DFT results

Q: What does r2SCAN meta-GGA give for strontium dodecahydro-closo-dodecaborate (SrB$_{12}$H$_{12}$) (space group P31c, No. 159)?
A: The band center of the strongest IR absorption is 2558 cm^-1, the maximum IR mode intensity is 1287 km/mol, the total IR intensity is 4389 km/mol and the max. polar LO freq. is 2610 cm^-1.

Task: estimate the r2SCAN meta-GGA result for calcium tungstate (CaWO$_4$) (space group P2/c, No. 13).
Answer: band center of the strongest IR absorption 582 cm^-1, maximum IR mode intensity 1299 km/mol, total IR intensity 5086 km/mol and max. polar LO freq. 926 cm^-1